| formula | space group | case | functional | remark | energy to exchange two nearby atoms [eV] |
|---|---|---|---|---|---|
| La3Sb5Ti | #193 | single La ↔ Ti site swap, charge: 0 | r²SCAN+rVV10 | - | 3.37 |
| Sc2(CN2)3 (scandium carbodiimide) | #167 | single C ↔ N site swap, charge: 0 | r²SCAN | - | 2.89 |
| AsCuSe | #60 | single As ↔ Cu site swap, charge: 0 | r²SCAN | - | 1.22 |
| SiTa2V3 | #194 | single Si ↔ V site swap, charge: 0 | r²SCAN | - | 0.08 |
| chalcopyrite magnesium silicon arsenide | - | single Mg ↔ Si site swap, charge: 0 | r²SCAN | - | 1.73 |
| InF3 (indium fluoride) | #167 | single F ↔ In site swap, charge: 0 | r²SCAN | ends as another defect, in which an exchanged atom lies far from the site that it was given | 10.46 |
| L12 AlCu3 | - | single Al ↔ Cu site swap, charge: 0 | r²SCAN | - | 0.52 |
| Ag2AlBS4 | I-4 | Al and B on each other's sites, charge: 0 | r²SCAN | - | 0.41 |